Simulation summary

Q: What does r2SCAN meta-GGA give for Li2RuO3 (lithium ruthenate) [C2/m, no. 12]?
A: The volume of the conventional unit cell (24 atoms) is 203.4 Å³.

Q: What does r2SCAN meta-GGA give for ScTiAs [P4/nmm, no. 129]?
A: The unit cell volume is 107.0 Å³ and the number of atoms in the cell is 6.

Q: What does r2SCAN meta-GGA give for IrRh2Pt [I-4m2, no. 119]?
A: The cell volume V (8 atoms) is 113.6 Å³.

Q: What does r²SCANh give for Cu4TiS4 [I-42m]?
A: The conventional cell volume (18 atoms) is 311.0 Å³ and the volume per atom is 17.28 Å³.